Calculated properties

- MoO3 [No. 26]: r2SCAN magnetic moment per formula unit 0.00 μB
- CsSrBi [P4/nmm]: r2SCAN+rVV10 magnetic moment per formula unit 0.00 μB
- Cu2ZnSnS4 [No. 7]: r2SCAN magnetic moment per formula unit 0.00 μB
- PtV2Ge4 [No. 166]: LDA magnetic moment per formula unit 0.00 μB
- KLaSiS4 [No. 4]: r2SCAN+rVV10 magnetic moment per formula unit 0.00 μB
- KScMnCl6 [No. 149]: HSE06 (remark: another spin order may be lower) magnetic moment per formula unit 5.00 μB
- MnNiW2O8 [No. 12]: r2SCAN (remark: another spin order may be lower) magnetic moment per formula unit 7.00 μB
- Pb7SnTe8 [No. 225]: r2SCAN+rVV10 magnetic moment per formula unit 0.00 μB
- Ag4SnSe5 [No. 87]: optB86b-vdW magnetic moment per formula unit 0.00 μB
- SrCaRh2O6 [No. 12]: r2SCAN (remark: another spin order may be lower) magnetic moment per formula unit 2.0 μB
- CrSO4 [No. 15]: WC (remark: other calculations of this phase find no net moment) magnetic moment per formula unit 4.00 μB
- Ni4S5F3 [No. 44]: r2SCAN (remark: doubtful; another spin order may be lower) magnetic moment per formula unit 3.0 μB
- La2NiZrO6 [No. 148]: r2SCAN (remark: not the ground state) magnetic moment per formula unit 2.0 μB
- SrCu2FeO4 [No. 131]: r2SCAN+U magnetic moment per formula unit 2.36 μB
- FePtAuNi [No. 47]: WC magnetic moment per formula unit 0.00 μB
- BaZn(CO3)2 [No. 167]: r2SCAN magnetic moment per formula unit 0.00 μB